Simulation summary

[r2SCAN with HSE06 band edges] M'-type O4TaY, F_O, 4g site at (0.25, 0.08, 0.6) (remark: further charges may be stable): ZPL position for hole capture by a center of charge 0 = 4.45 eV, Franck-Condon shift dFC for capture of a hole by a center of charge 0 = 0.93 eV, average phonon energy ⟨ħω⟩ for hole trapping at a defect of charge 0 = 76 meV, lower bound on the Huang–Rhys factor S for hole capture in charge state 0 = 12.3, ΔEb (classical, nonradiative hole capture, q = 0) = 3.33 eV, vertical emission energy for radiative hole capture by the 0 state = 3.52 eV